Al3In3P2As3Sb (Pmm2) by OFR2 → volume of the conventional unit cell (12 atoms) 303.5 Å³